Simulation summary

[r2SCAN meta-GGA] VRh (#65), -0.8% uniaxial strain along [001]: electronic density of states near the Fermi level (within about 0.2 eV) = 0.621 states/eV per atom, average v_F = 3.097 10⁵ m/s, ΔE vs. the undeformed cell = 0.995 meV per atom, σ (uniaxial, tension positive) = -2.660 GPa
[r2SCAN meta-GGA] AgIn2AsTe2 (#119): calculated E_P at the smallest direct gap = 5.28 eV
[r2SCAN meta-GGA] Sr2Cu5Ga4 (#69): real relative permittivity (n² − k²) at 633 nm = -6.3, absorptive part ε_2 of the complex permittivity for 633 nm light = 17
[r2SCAN with spin–orbit coupling] LaAgOTe (#129), electrons: S (600 K, doping 1e+18 cm⁻³) = -746 uV/K, S (600 K, doping 1e+19 cm⁻³) = -548 uV/K, S (600 K, doping 1e+20 cm⁻³) = -351 uV/K, S (600 K, doping 1e+21 cm⁻³) = -164 uV/K
[DFT (PBEsol)] scheelite-type ScVO4, point defect Vac_{V}[0], 24-atom cell: cell spin magnetic moment = 5 μB, largest on-site spin moment = 0.895 μB
[r2SCAN+rVV10] BaTe3S6 (#36): ΔE(VB1–VB2) = 0.03 eV
[Boltzmann equation in r2SCAN, with Ta's mass set to 51] CuTaS3 (#62), temperature: 300, mass of: Ta, mass: 51.0: r2SCAN Boltzmann-transport lattice thermal conductivity κ_lat at 300 K, averaged over x, y and z, with the mass of one element artificially changed = 7.80 W/m·K, phonon thermal conductivity κ_ph in the highest-κ direction at 300 K, from the Boltzmann equation with r2SCAN and a modified mass for one element = 14.41 W/m·K, κ_lat along the lowest-conductivity axis (T = 300 K, BTE, r²SCAN, mass of one atomic species changed) = 4.42 W/m·K, lattice thermal conductivity anisotropy κ_max/κ_min at 300 K with one element's mass changed (BTE, r2SCAN) = 3.26, isotopically pure average lattice thermal conductivity at 300 K (r2SCAN, BTE, one element's mass changed) = 7.87 W/m·K, average frequency-normalised phonon broadening at 300 K from Boltzmann transport in r2SCAN with a modified mass for one element = 1.61 %
[r2SCAN+rVV10] Fm-3m Pt(111) on C2/m CuAl(10-1), fit 2: work of separation W_sep = 4.42 J/m², minimum interfacial distance = 2.34 Å, contact potential across the interface = 1.46 eV
[HSE06 hybrid DFT] amorphous ZrO2, I on O's site (remark: this method failed its lab check; a learned potential made the glass; the carrier often lies away from the defect): standard deviation of the (+1/0) charge transition level above the VBM across sites = 0.30 eV, standard deviation of the (0/-1) charge transition level above the VBM across sites = 0.22 eV, standard deviation of the (+1/-1) charge transition level above the VBM across sites = 0.15 eV
[r2SCAN meta-GGA] AlGaN2(0001) covered by HfZn2: interfacial energy = -0.84 J/m²
[r2SCAN shifted to the HSE06 gap with spin–orbit coupling] Ba2PoO (#129): calculated absorption onset relative to the band gap = 0.15 eV, lowest photon energy with direct absorption coefficient α_dir ≥ 10 μm⁻¹ = 2.89 eV, α at 589 nm (direct transitions only) = 1.8 per μm, ideal solar cell efficiency for a 0.5 μm thick absorber with direct absorption only = 21.1 %
[r2SCAN+rVV10] Y4BiSbSe2 (#10), 121Sb Mössbauer spectrum: Sb isomer shift relative to InSb = 1.69 mm/s, nuclear quadrupole coupling constant of antimony = -1.03 mm/s, V_zz at the Sb nucleus = 2.34 ×10²¹ V/m², η of the EFG at Sb = 0.04
[r2SCAN meta-GGA] Cu3Co3Te8 (R-3m): worst-axis ρ_0λ = 28.5 ×10⁻¹⁶ Ω m²
[r2SCAN meta-GGA] HfMoP (P-62m): ε″ (interband, 0.5 eV) = 31, ε″ (interband, 0.75 eV) = 27, ε″ (interband, 1 eV) = 20, ε″ (interband, 1.25 eV) = 15, ε″ (interband, 1.5 eV) = 14, ε″ (interband, 2 eV) = 20
[r2SCAN meta-GGA] (001) Y4ZrN5 surface (#87), Y4ZrN5 termination above Y4ZrN5: isotropic surface stress f (tensile positive) = 2.4 N/m
[r2SCAN meta-GGA] YNiP2 (#129): plasma frequency ω_p = 3.93 eV, root mean square (RMS) electron velocity on the Fermi surface = 3.51 ×10⁵ m/s, electrical resistivity times electron MFP = 13.7 ×10⁻¹⁶ Ω m², smallest intraband plasma frequency = 2.34 eV, max. plasma freq. = 4.52 eV, ρλ product along the best axis = 10.3 ×10⁻¹⁶ Ω m²